crystal; space group; system; method; formation energy E_f of the most favorable swap defect between two different elements [eV]
InNd2Te; R-3m, #166; elements: metals; r2SCAN+rVV10; 0.51
Sc6BiSe3; P21/m, #11; -; DFT-r2SCAN; 2.68
Rh2BaB2; I4/mmm, #139; -; DFT-r2SCAN; 3.96
InRa2Sb2F; P42/mcm, #132; elements: metals; r2SCAN+rVV10; 2.78